Computed values

La<sub>2</sub>CuAlO<sub>6</sub> (R-3, rhombohedral) by r2SCAN+U with independent particles and r2SCAN+U's gap -> polarization-dependent absorption edge shift 0.07 eV, IPA optical dielectric constant 6.87, abs. coeff. (589 nm) 30.97 per μm
V5Se4 (C2/m), at 300 K by r²SCAN -> phonon frequency below which 50% of the heat is carried 63 1/cm, phonon frequency below which 90% of the heat is carried 138 1/cm